{"compound": "MgIrIn2", "space_group": "Fm-3m", "method": "DFT-r2SCAN", "magnetic moment [μB per formula unit]": 0.00}
{"compound": "Cu2CoF6", "space_group": "Cc", "method": "r²SCAN+U", "total spin moment per formula unit [μB]": 0.00}
{"compound": "Li4BaBi2", "space_group": "R-3m", "method": "DFT-HSE06", "net magnetisation [μB per formula unit]": 0.00}
{"compound": "Rb2AuBi", "space_group": "Cmcm", "method": "r²SCAN+rVV10", "magnetic moment per formula unit [μB]": 0.00}
{"compound": "Cs2AgTcBr6", "space_group": "Fm-3m", "method": "DFT-r2SCAN", "net magnetisation [μB per formula unit]": 4.0}
{"compound": "URhIn", "space_group": "P-62m", "method": "DFT-r2SCAN", "remark": "other calculations of this phase find no net moment", "net magnetic moment [μB per formula unit]": 2.29}
{"compound": "Zr3InN", "space_group": "Cmcm", "method": "r²SCAN+rVV10", "net magnetic moment [μB/formula unit]": 0.00}
{"compound": "CaCdGe2As4", "space_group": "I-4", "method": "r²SCAN+rVV10", "net magnetic moment [μB/formula unit]": 0.00}